DFT (PBEsol) run on IrCo7 [P4/mmm] finished: unit cell volume = 89.18 Å³, number of formula units Z = 1, volume per atom = 11.15 Å³
PET-OMat-S (machine-learned potential) run on ordered AlP0.2Sb0.8 [R3m] finished: volume of the conventional unit cell (hexagonal axes) = 847.0 Å³, number of atoms in the cell = 30, volume per atom = 28.23 Å³
PBE+U run on FeY2O4 [Pbca] finished: unit-cell volume (28 atoms) = 371.3 Å³
r²SCAN+rVV10 run on CdLi4Ge2Te2Se5 [Cc] finished: volume of the conventional unit cell (56 atoms) = 1446 Å³
TPSS run on MoTiC [P3m1] finished: unit cell volume = 37.56 Å³, number of formula units Z = 1
DFT (LDA) run on AlLiPBr [R3m] finished: volume of the unit cell (hexagonal axes, Z = 3) = 270.9 Å³
DFT (PBE) run on Ni3Co3Ru2 [P-4m2] finished: unit cell volume = 94.25 Å³, number of formula units Z = 1
hybrid DFT (HSE06) run on SnNiRuSc [F-43m] finished: unit cell volume = 249.9 Å³, number of formula units Z = 4